1. CuZn2AlS4 (P-42m): HSE06 calculated band gap 2.79 eV
2. MgLa2CrO6 (R-3), (0001)-plane biaxial strain: -0.8%: r2SCAN calculated band gap 0.00 eV
3. BaHgGa2Al (I-4m2): LDA calculated band gap 0.00 eV
4. MgCd2Zn2O5 (R3m), (10-10)-plane biaxial strain: +2%, cell clamped out of plane: HSE06 calculated band gap 1.73 eV